GaSb3Se4Te2 (Cm)
functional: r2SCAN+D3(BJ)
unit cell volume (Z = 2): 559.1 Å³

Ba-Pd-Bi compound Ba2PdBi6 (P-3m1)
functional: r2SCAN+rVV10
volume of the unit cell: 286.4 Å³
number of formula units Z: 1

AsS2 (P42nm)
functional: r2SCAN+D3(BJ)
conventional cell volume: 681.3 Å³
number of atoms in the cell: 24

Nb-V-Ni compound NbVNi (Amm2)
functional: r2SCAN
unit cell volume: 332.2 Å³
number of formula units Z: 8

CCo2GeY (Cmcm)
functional: r2SCAN
conventional cell volume (20 atoms): 269.8 Å³

potassium titanium chloride KTiCl3 (Pnma)
functional: r2SCAN
unit cell volume (Z = 4): 515.4 Å³

Hf3ZrO8 (Amm2)
functional: PET-OMat-S (machine-learned potential)
unit cell volume: 271.8 Å³
number of formula units Z: 2

Mn2CrVTe4 (C2/c)
functional: r2SCAN
cell volume V: 766.4 Å³
number of atoms in the cell: 32

Mg-Mn-Ru-Ga compound MgMnRu4Ga2 (P4/mmm)
functional: r2SCAN
unit cell volume (8 atoms): 109.0 Å³

hexagonal Bi2Ge2Te5 (P-3m1)
functional: r2SCAN+D4
cell volume (9 atoms): 281.7 Å³

Ti-Co-Au-In compound Ti4Co2AuIn4 (P2/m)
functional: BEEF-vdW
unit-cell volume (11 atoms): 198.7 Å³

Li-Al compound LiAl2 (Fm-3m)
functional: vdW-DF
volume of the conventional unit cell (12 atoms): 233.0 Å³